DFT results

[r2SCAN] CrFeNi2 in P4/mmm: mean Bader charge on chromium atoms = 0.73 e, mean Bader charge on iron atoms = 0.18 e, mean Bader charge on nickel atoms = -0.46 e
[r2SCAN] SmRhSi3 in I4mm: mean Bader charge on samarium atoms = 1.60 e, mean Bader charge on rhodium atoms = -1.63 e, mean Bader charge on silicon atoms = 0.01 e
[r2SCAN] PbTiSiO5 in C2/c: mean Bader charge on lead atoms = 1.49 e, mean Bader charge on titanium atoms = 2.39 e, mean Bader charge on silicon atoms = 3.30 e, mean Bader charge on oxygen atoms = -1.44 e
[r2SCAN] La2Y2Rh3 in I213: mean Bader charge on lanthanum atoms = 1.19 e, mean Bader charge on yttrium atoms = 1.59 e, mean Bader charge on rhodium atoms = -1.85 e
[r2SCAN+rVV10] Ag2TeS in Cm: mean Bader charge on silver atoms = 0.22 e, mean Bader charge on tellurium atoms = 0.18 e, mean Bader charge on sulfur atoms = -0.63 e
[r2SCAN+rVV10] CuC5NH3I4 in P-1: mean Bader charge on copper atoms = 0.46 e, mean Bader charge on carbon atoms = 0.14 e, mean Bader charge on nitrogen atoms = -1.31 e, mean Bader charge on hydrogen atoms = 0.10 e, mean Bader charge on iodine atoms = -0.04 e
[r2SCAN] Y2InSn in Amm2: mean Bader charge on yttrium atoms = 1.55 e, mean Bader charge on indium atoms = -1.42 e, mean Bader charge on tin atoms = -1.68 e
[r2SCAN] ZnAl7 in Fm-3m: mean Bader charge on zinc atoms = -0.65 e, mean Bader charge on aluminum atoms = 0.09 e
[r2SCAN] U2Ru2Sn in P4/mbm: mean Bader charge on uranium atoms = 1.23 e, mean Bader charge on ruthenium atoms = -1.08 e, mean Bader charge on tin atoms = -0.29 e
[r2SCAN] Ag9Zn2In in P4/mmm: mean Bader charge on silver atoms = -0.12 e, mean Bader charge on zinc atoms = 0.32 e, mean Bader charge on indium atoms = 0.44 e
[r2SCAN] Ce5NiPb3 in P6_3/mcm: mean Bader charge on cerium atoms = 1.27 e, mean Bader charge on nickel atoms = -1.24 e, mean Bader charge on lead atoms = -1.70 e
[r2SCAN] CaYPt in Pnma: mean Bader charge on calcium atoms = 1.32 e, mean Bader charge on yttrium atoms = 1.47 e, mean Bader charge on platinum atoms = -2.79 e
[r2SCAN+rVV10] SiTe2 in I-42d: mean Bader charge on silicon atoms = 0.86 e, mean Bader charge on tellurium atoms = -0.43 e
[r2SCAN] Ru5CuGa6 in Immm: mean Bader charge on ruthenium atoms = -0.63 e, mean Bader charge on copper atoms = -0.01 e, mean Bader charge on gallium atoms = 0.53 e
[r2SCAN] Ca2LaCo4Ga2 in C2/m: mean Bader charge on calcium atoms = 1.29 e, mean Bader charge on lanthanum atoms = 1.31 e, mean Bader charge on cobalt atoms = -0.69 e, mean Bader charge on gallium atoms = -0.56 e
[r2SCAN] CeAl4 in I4/mmm: mean Bader charge on cerium atoms = 1.29 e, mean Bader charge on aluminum atoms = -0.32 e
[r2SCAN+rVV10] K2PaPuSe4 in P2/m: mean Bader charge on potassium atoms = 0.79 e, mean Bader charge on protactinium atoms = 2.00 e, mean Bader charge on plutonium atoms = 1.60 e, mean Bader charge on selenium atoms = -1.30 e
[r2SCAN+rVV10] CsCuZrTeSe2 in Cmcm: mean Bader charge on cesium atoms = 0.79 e, mean Bader charge on copper atoms = 0.25 e, mean Bader charge on zirconium atoms = 1.96 e, mean Bader charge on tellurium atoms = -0.84 e, mean Bader charge on selenium atoms = -1.08 e
[r2SCAN+rVV10] Fr2NaBiI6 in Fm-3m: mean Bader charge on francium atoms = 0.86 e, mean Bader charge on sodium atoms = 0.86 e, mean Bader charge on bismuth atoms = 1.24 e, mean Bader charge on iodine atoms = -0.64 e
[r2SCAN] BaZn2Sn2 in I4/mmm: mean Bader charge on barium atoms = 1.28 e, mean Bader charge on zinc atoms = -0.05 e, mean Bader charge on tin atoms = -0.58 e
[r2SCAN+U] Ac5Mo2O12 in C2/m: mean Bader charge on actinium atoms = 2.28 e, mean Bader charge on molybdenum atoms = 2.44 e, mean Bader charge on oxygen atoms = -1.36 e
[r2SCAN+rVV10] Hg2CdBr6 in C2/m: mean Bader charge on mercury atoms = 0.73 e, mean Bader charge on cadmium atoms = 1.07 e, mean Bader charge on bromine atoms = -0.42 e
[r2SCAN] ZnSc2S4 thiospinel: mean Bader charge on zinc atoms = 1.02 e, mean Bader charge on scandium atoms = 1.88 e, mean Bader charge on sulfur atoms = -1.20 e
[r2SCAN+rVV10] C15H14BrNO in P-1: mean Bader charge on carbon atoms = 0.10 e, mean Bader charge on hydrogen atoms = 0.06 e, mean Bader charge on oxygen atoms = -1.13 e, mean Bader charge on nitrogen atoms = -1.13 e, mean Bader charge on bromine atoms = -0.10 e
[r2SCAN+rVV10] YbBiCl6 in C2: mean Bader charge on ytterbium atoms = 2.05 e, mean Bader charge on bismuth atoms = 1.76 e, mean Bader charge on chlorine atoms = -0.64 e
[r2SCAN+rVV10] C5H13KN2O9P2 in P-1: mean Bader charge on potassium atoms = 0.89 e, mean Bader charge on carbon atoms = 0.33 e, mean Bader charge on phosphorus atoms = 3.63 e, mean Bader charge on oxygen atoms = -1.43 e, mean Bader charge on nitrogen atoms = -1.35 e, mean Bader charge on hydrogen atoms = 0.44 e
[r2SCAN] Zr2N in P-3m1: mean Bader charge on zirconium atoms = 1.07 e, mean Bader charge on nitrogen atoms = -1.95 e
[r2SCAN] CdMo6Se8 in R-3: mean Bader charge on cadmium atoms = 0.91 e, mean Bader charge on molybdenum atoms = 0.85 e, mean Bader charge on selenium atoms = -0.75 e
[r2SCAN] CaIrSn2 in Cmcm: mean Bader charge on calcium atoms = 1.39 e, mean Bader charge on iridium atoms = -1.58 e, mean Bader charge on tin atoms = 0.10 e
[r2SCAN+rVV10] AcSbS3 in P21/m: mean Bader charge on actinium atoms = 2.13 e, mean Bader charge on antimony atoms = 1.13 e, mean Bader charge on sulfur atoms = -1.09 e
[r2SCAN] BaSrMgTeO6 in F-43m: mean Bader charge on barium atoms = 1.58 e, mean Bader charge on strontium atoms = 1.65 e, mean Bader charge on magnesium atoms = 1.78 e, mean Bader charge on tellurium atoms = 3.44 e, mean Bader charge on oxygen atoms = -1.41 e
[r2SCAN] BaNi2Sb2 in C2/m: mean Bader charge on barium atoms = 1.29 e, mean Bader charge on nickel atoms = -0.28 e, mean Bader charge on antimony atoms = -0.36 e